First-principles data

[r²SCAN+U] LiCo2TeO6 (space group P1): unit cell volume = 105.4 Å³, number of formula units Z = 1, volume per atom = 10.54 Å³
[DFT (PBEsol)] Hg₂CuBS₄ (space group C2): unit cell volume = 300.9 Å³, number of atoms in the cell = 16, volume per atom = 18.80 Å³